HfCo2Al5 in I4/mmm by r2SCAN => energy of the cheapest swap of two unlike atoms 1.87 eV
MnAl in C2/m, elements: metals by r2SCAN => energy of the cheapest swap of two unlike atoms 0.43 eV